Computed values

With r2SCAN meta-GGA, we obtain for Al2TeO6 (P42/mnm) (at 300 K) a phonon thermal conductivity in the a direction inside one 100 nm grain of 16 W/(m·K), an intragranular κ_lat along the b axis (grain size 100 nm) of 16 W/(m·K) and a lattice contribution to the thermal conductivity along c within one grain of size 100 nm of 17 W/(m·K).

Calculations on La6CoRuSn2 (I4/mmm) with r2SCAN meta-GGA yield an absorption cross section per unit volume of a small sphere in water from 400 to 700 nm of 14 μm²/μm³ and an absorption cross section per unit volume of a small sphere in water from 700 to 1350 nm of 5.4 μm²/μm³.

With r2SCAN meta-GGA, we obtain for CaF2 (P-62m) a ΔE(VB1–VB2) of 0.00 eV.

Calculations on Mn3WO6 (R-3) (at 300 K) with r²SCAN+U yield a lattice thermal conductivity (k_L) of 2.0 W/(m·K), an isotopically pure lattice thermal conductivity of 2.0 W/(m·K), a lattice thermal conductivity of a polycrystal with 100 nm grains of 1.8 W/(m·K), a thermal diffusivity due to phonons of 0.73 mm²/s, a volumetric heat capacity at constant volume of 2.78 MJ/(m³ K) and a heat-capacity-weighted anharmonic linewidth (% of frequency) of 6.0.

With HSE06 hybrid DFT, we obtain for Sr9Sn3O2(0001) surface (P-3m1, trigonal) (top layer Sr3Sn, then O, Sr3Sn and O, from the bulk band edges) an E_vac − E_CBM of 3.11 eV.

Calculations on V_N in C15H15NO8 (P-1, triclinic) with HSE06 hybrid DFT yield an acceptor ionization energy (0/-1) of 3.12 eV and a (0/-1) CTL below the CBM of 0.15 eV.

Calculations on TiTaNbRh (P4mm, tetragonal) with r2SCAN meta-GGA yield a Ti 3d orbital occupancy per atom of 2.8, a centre of gravity of the occupied Ti 3d states with respect to the Fermi energy of -1.64 eV, a Ta 5d orbital occupancy per atom of 3.9, a centre of gravity of the occupied Ta 5d states with respect to the Fermi energy of -2.55 eV, a Nb 4d orbital occupancy per atom of 4.4 and a centre of gravity of the occupied Nb 4d states with respect to the Fermi energy of -1.83 eV.

With r²SCAN+rVV10, we obtain for Al20.1Si10.8P5O64.2 glass (remark: a learned potential made the glass; the cells have voids) a mass density ρ_m of 2.62 g/cm^3.

Calculations on neutral V_Ta in ScGeTaO6 (P42nm, tetragonal) (Ta-rich growth conditions) with r2SCAN meta-GGA yield an E_form of 16.41 eV.

Calculations on MoCo (P4/mmm, tetragonal) with r2SCAN meta-GGA yield a volume of 12.7 Å3/atom.

Calculations on wolframite-type gallium orthotantalate (P2/c, monoclinic) with MACE-MPA-0 (machine-learned potential) yield a G_H of 81.20 GPa, an E_Hill of 212.6 GPa and a Voigt-Reuss-Hill Poisson ratio ν_VRH of 0.309.

Calculations on Fr2NbI2Br4 (I4/mmm, tetragonal) with r²SCAN+rVV10 yield an energy above the convex hull of 5 meV atom⁻¹, a crystallographic density D_x of 5.37 g/cm^3 and a formation energy with SOC of -1.417 eV per atom.

Calculations on Hf8Zn2C3N3 (P-3m1, trigonal) with r2SCAN meta-GGA yield a bare conduction-electron plasma energy E_p of 3.27 eV, an unscreened plasma energy (minimum over polarisation directions) of 1.17 eV, a position of the lowest plasmon resonance of 17.63 eV, a plasmonic quality factor −ε_1/ε_2 at 633 nm of 0.17, a solar absorptivity of the opaque material of 44 % and a visible light transmittance of a 10 nm film of 31 %.

With r²SCAN+rVV10 and r²SCAN, we obtain for PtSnSe4 (C2/m, monoclinic) a wavenumber of the most intense infrared band of 134 1/cm, a band strength A of the most intense IR absorption of 188 km/mol, a combined IR intensity of all vibrational modes of 790 km/mol and a wavenumber of the highest-lying longitudinal polar phonon of 235 1/cm.

Calculations on NbWAl6 (P4/mmm, tetragonal) with r2SCAN meta-GGA yield a zz component of the Nb electric-field-gradient tensor in its principal axis system of -7.71 ×10²¹ V/m², an asymmetry parameter η of the Nb EFG tensor of 0.00, a magnitude of C_Q(Nb) of 59.7 MHz, a max. NQR freq. (Nb) of 9.94 MHz, a zz component of the W electric-field-gradient tensor in its principal axis system of -26.8 ×10²¹ V/m² and an asymmetry parameter η of the W EFG tensor of 0.00.

With HSE06 + SOC, we obtain for n-type carriers in SrCaZnSbP (Cmc21, orthorhombic) a Seebeck coefficient at 600 K and a carrier concentration of 1e+18 cm⁻³ of -539 uV/K, a Seebeck coefficient at 600 K and a carrier concentration of 1e+19 cm⁻³ of -366 uV/K, a Seebeck coefficient at 600 K and a carrier concentration of 1e+20 cm⁻³ of -174 uV/K and a Seebeck coefficient at 600 K and a carrier concentration of 1e+21 cm⁻³ of -36 uV/K.

With GGA-PBEsol, we obtain for Sc2Os3Co (R-3m) an enthalpy of formation of -0.35 eV per atom.

Calculations on FeCo3(100) surface (I4/mmm, tetragonal) (3.5 Å slab) with PET-OMat-S (machine-learned potential) yield a γ_surf of 2.57 J/m^2.

With r²SCAN+rVV10, we obtain for GeSbTe glass (atomic ratio Ge:Sb:Te = 14:9:77) (remark: a learned potential made the glass) a dens. of 5.610 g/cm^3, a Young's modulus of 19.215 GPa, an average number of nearest neighbors per atom of 2.571, an average bond length d_avg of 2.780 Å and an energy of formation of 0.069 eV per atom.

Calculations on Be2Si3CN4 (Cmc21, orthorhombic) with HSE06 hybrid DFT yield an enthalpy of formation of -1.07 eV per atom.

Calculations on TlCu2InCl6 (R-3, rhombohedral) (at 1 GPa) with HSE06 hybrid DFT yield a computed lowest direct band-gap energy E_dir of 3.078 eV.

With r2SCAN meta-GGA, we obtain for glassy MoTiAl (atomic ratio Mo:Ti:Al = 61:26:13) (remark: a learned potential made the glass; some cells are partly ordered) a Kubo-Greenwood resistivity at 300 K of 135 μΩ-cm.

Calculations on Rh4SiAs3 (Pm, monoclinic) with r2SCAN meta-GGA yield a crystallographic density D_x of 9.11 g/cm^3, an E_compound − E_competing phases of 30 meV atom⁻¹, a cohesive energy of the solid of 5.00 eV per atom and a DOS at E_F of 0.36 per eV per atom.

Calculations on RbAcPd6O8 (Pm-3, cubic) with r2SCAN meta-GGA yield a computed band gap in the presence of spin-orbit coupling of 0.00 eV.

Calculations on LiTaH4 (P4/mmm, tetragonal) with r2SCAN meta-GGA yield a magnitude of C_Q(Ta) of 541 MHz, a max. NQR freq. (Ta) of 116 MHz, a zz component of the H electric-field-gradient tensor in its principal axis system of -0.50 ×10²¹ V/m², an asymmetry parameter η of the H EFG tensor of 0.70, a magnitude of C_Q(H) of 0.035 MHz and a max. NQR freq. (H) of 0.032 MHz.

Calculations on TbRh2Si2(001) surface (I4/mmm, tetragonal) (top layer a half layer of Tb, then Si) with r2SCAN meta-GGA yield a workfunction of 2.80 eV.

With DFT-LDA, we obtain for Hg3Mg5S7Se (P3m1, trigonal) ((0001) biaxial strain, ε = -1%) a directional harmonic mean hole mass ⟨1/m_h*⟩⁻¹ of 0.414 mₑ.

With HSE06 hybrid DFT, we obtain for Ba2NiTaO6 (Fm-3m, cubic) a computed E_g (one spin channel) of 4.40 eV.

Calculations on LaPdCuSb2 (P4/nmm) with r2SCAN meta-GGA yield a D(E_F) of 0.48 per eV per atom.

With r2SCAN meta-GGA, we obtain for Hf5ZrFe6 (Cmmm, orthorhombic) a nearest-neighbour Hf–Fe distance of 2.71 Å and a nearest-neighbour Zr–Fe distance of 2.72 Å.

With r2SCAN meta-GGA, we obtain for YMg8Cu4 (I4/mmm) a real part of the relative permittivity at 633 nm of -8.8 and an imaginary part of the dielectric function at 633 nm of 15.

Calculations on Tl2Pb3Br8 (C2/m) with r²SCAN+rVV10 yield an energy above the convex hull of 69 meV atom⁻¹, a cohesive energy of the solid of 2.97 eV per atom, a crystallographic density D_x of 5.51 g/cm^3 and a formation energy with SOC of -0.884 eV per atom.